Simulation summary

Ru4Sc3Th (R-3m, no. 166) was studied in r2SCAN, where its main component V_zz of the EFG tensor at Th equals -2.23 ×10²¹ V/m², its (V_xx − V_yy)/V_zz at the Th site equals 0.00, its absolute value of the nuclear quadrupole coupling constant of thorium equals 168 MHz and its highest ν_NQR(Th) equals 50.3 MHz.